NaSr2LaSe4 (P2/m) by r2SCAN => shortest Se–neighbor distance in the first coordination shell 2.995 Å, maximum distance from Se to its first-shell neighbors 3.155 Å